Simulation summary

We ran r2SCAN on CdFeO$_{4}$ (space group P2/c) and found that its shear modulus is 34 GPa and its Young's modulus is 94 GPa.

When kesterite Ag$_{2}$ZnSiSe$_{4}$ is calculated with r²SCANh, the calculated band gap is 2.04 eV.